Simulation summary

Ag2GeTe2S (Cmc21) | r2SCAN | minimum optical phonon frequency ω$_{min}$ at the Γ point (imaginary modes negative) 22.81 cm-1
orthorhombic ordered Si$_{0.5}$Ge$_{0.5}$Cl$_2$ (#31), (100) plane strained biaxially by +3% | LDA | minimum optical phonon frequency ω$_{min}$ at the Γ point (imaginary modes negative) 15.66 cm-1
Ra3Sr3Te2O4 (P-1) | PET-MAD-S 1.6 (machine-learned potential) | minimum optical phonon frequency ω$_{min}$ at the Γ point (imaginary modes negative) 20.02 cm-1
LaCo2In2B (P4/mmm) | PBEsol | minimum optical phonon frequency ω$_{min}$ at the Γ point (imaginary modes negative) 91.59 cm-1
hexagonal BaSnTeO$_6$ (#188), in the unit cell of BaGeTeO$_6$ | PBEsol | minimum optical phonon frequency ω$_{min}$ at the Γ point (imaginary modes negative) 58.70 cm-1 | average high-frequency dielectric constant 3.491 | long-wavelength index of refraction (isotropic average) 1.868 | optical birefringence (extraordinary minus ordinary) -0.080
tetragonal ordered CdS$_{0.2}$Se$_{0.8}$ (#82) | PET-OMat-S (machine-learned potential) | minimum optical phonon frequency ω$_{min}$ at the Γ point (imaginary modes negative) 46.81 cm-1 | average lattice thermal conductivity at 300 K 9.702 W/(m·K) | phonon thermal conductivity perpendicular to the c-axis at 300 K 9.855 W/(m·K) | c-axis component of the lattice thermal conductivity tensor at 300 K 9.396 W/(m·K) | mean κ$_{lat}$ of the monoisotopic crystal at T = 300 K 9.965 W/(m·K)
Sc2NbVO7 (Cm) | PBEsol | minimum optical phonon frequency ω$_{min}$ at the Γ point (imaginary modes negative) 88.45 cm-1
rhombohedral ordered Mg$_{0.75}$Hg$_{0.25}$Se (#166) | PBEsol | minimum optical phonon frequency ω$_{min}$ at the Γ point (imaginary modes negative) -27.81 cm-1
HgBe3S3Se (R3m) | B3LYP | minimum optical phonon frequency ω$_{min}$ at the Γ point (imaginary modes negative) 41.34 cm-1
Cu2Al3 (P-3m1), +2% uniaxial strain along [11-20] | EAM (force field) | minimum optical phonon frequency ω$_{min}$ at the Γ point (imaginary modes negative) 176.3 cm-1
V3Mo2 (R-3m), at 12 GPa | HSE06 | minimum optical phonon frequency ω$_{min}$ at the Γ point (imaginary modes negative) 221.5 cm-1
monoclinic ZrSnPtSe$_6$ (#8) | rVV10 | minimum optical phonon frequency ω$_{min}$ at the Γ point (imaginary modes negative) 49.78 cm-1
trigonal carborundum (SiC) (#156), [11$\bar{2}$0] axis strained uniaxially by +1.5% | PET-OMAD-S (machine-learned potential) | minimum optical phonon frequency ω$_{min}$ at the Γ point (imaginary modes negative) 159.5 cm-1
IrPt2Cu (Pmmm) | HSE06 | minimum optical phonon frequency ω$_{min}$ at the Γ point (imaginary modes negative) 103.0 cm-1
tetragonal Ru$_4$Al$_3$Ge (#123), in the unit cell of Fe$_4$Al$_3$Ge | PBEsol | minimum optical phonon frequency ω$_{min}$ at the Γ point (imaginary modes negative) 117.2 cm-1
tetragonal Al$_2$SiTe (#122), +1.5% [001]/[100] shear strain | PBEsol | minimum optical phonon frequency ω$_{min}$ at the Γ point (imaginary modes negative) 69.29 cm-1